[LDA] Pb2GaNbO6 (space group Fm-3m) (remark: doubtful): electron band mass = 0.27 m0
[r2SCAN] orthorhombic Nb₂ZrSb (space group Cmcm, No. 63): main component V_zz of the EFG tensor at Zr = -5.57 ×10²¹ V/m², electric field gradient asymmetry η at the zirconium nucleus = 0.55, magnitude of the Zr quadrupole coupling constant = 23.7 MHz, maximum zirconium nuclear quadrupole resonance (NQR) frequency = 6.76 MHz, main component V_zz of the EFG tensor at Sb = 1.67 ×10²¹ V/m², electric field gradient asymmetry η at the antimony nucleus = 0.40
[HSE06] tetragonal IrSr₂H₅ (space group I4mm, No. 107), under uniaxial strain of +3.6% in the [001] direction: lowest ω_opt(Γ) (< 0 if imaginary) = 108.7 cm⁻¹
[HSE06] rhombohedral Al₃Cu₄ (space group R-3, No. 148), neutral H in an interstitial position (Hᵢ), aluminum-rich, 28 atoms/cell (remark: doubtful: it includes the strain energy of another functional's geometry): formation enthalpy = 1.44 eV